First-principles data

Formula & Symmetry & Case & Theory & Remark & Result \\
\hline
tetragonal SrMgIn$_{3}$ & I$\bar{4}$m2 & - & DFT-r2SCAN & - & E$_{f}$ -0.4 eV per atom \\
monoclinic CrRh$_{3}$O$_{6}$ & Pc & - & DFT-r2SCAN & - & shear modulus 121 GPa; Young's modulus 314 GPa \\
tetragonal Sr$_{2}$Rh$_{4}$InSb$_{3}$ & P$\bar{4}$m2 & - & DFT-r2SCAN & - & mean Bader effective charge Q$_{B}$ of Sr 1.42 e; mean Bader effective charge Q$_{B}$ of Rh -0.80 e; mean Bader effective charge Q$_{B}$ of In 0.41 e; mean Bader effective charge Q$_{B}$ of Sb -0.01 e \\
orthorhombic Ca$_{3}$Zn$_{6}$Ga$_{5}$ & Pmmn & - & DFT-r2SCAN & - & electron occupation of the 3d subshell per zinc atom 10; DOS-weighted average of E − E$_{F}$ over occupied Zn 3d states -7.61 eV; electron occupation of the 4s subshell per gallium atom 1.5; DOS-weighted average of E − E$_{F}$ over occupied Ga 4s states -6.36 eV; electron occupation of the 4p subshell per gallium atom 3.2; DOS-weighted average of E − E$_{F}$ over occupied Ga 4p states -2.63 eV \\
BePt on amorphous HfSiO4 & - & - & r2SCAN with HSE06 band edges & a learned potential made the glass; doubtful & hole Schottky barrier 4.295 eV \\
orthorhombic MgFeScO$_{4}$ & Imma & T = 300 K & r2SCAN+U & - & κ$_{L}$ along a in a single 100 nm grain 11 W/(m·K); intragrain lattice thermal conductivity along b for a grain size of 100 nm 13 W/(m·K); grain-interior phonon thermal conductivity parallel to c at 100 nm grain size 11 W/(m·K) \\
tetragonal ordered AlP$_{0.2}$Sb$_{0.8}$ & I$\bar{4}$ & ε$_{biax}$ = +1.2% in the (001) plane & DFT-PBEsol & - & volume per atom 28 Å^3/atom \\
monoclinic Tl$_{5}$AcS$_{4}$ & C2/m & - & DFT-HSE06 & - & calculated E$_{g}$ 1.0 eV \\
tetragonal ScCrPt$_{4}$Ga$_{2}$ & P4/mmm & - & r2SCAN with spin–orbit coupling & - & μ$_{orb}$ of Pt (spins ∥ a) -0.005 μ_B \\
orthorhombic Y$_{2}$W$_{3}$O$_{12}$ & - & Cu in an interstitial position ($\mathrm{Cu_{i}}$) & the study of a defect (r2SCAN, against HSE06's band edges) & - & defect formation enthalpy at mid-gap E$_{F}$ under the growth conditions most favourable to the defect 0.86 eV; midgap interstitial formation energy E$_{form}$ relative to the elemental phase 0.63 eV \\
orthorhombic C$_{13}$H$_{10}$Br$_{2}$N$_{2}$O & P2$_{1}$2$_{1}$2 & - & DFT-r2SCAN & - & r2SCAN band gap without spin-orbit coupling 3.76 eV \\
RbF(100) [Fm$\bar{3}$m]/PbTiO$_{3}$(100) [P4mm] heterointerface, lattice match 2 & - & - & r2SCAN+rVV10 with HSE06 band edges & - & valence band step from PbTiO$_{3}$ to RbF -3.85 eV; conduction band step from PbTiO$_{3}$ to RbF 1.03 eV \\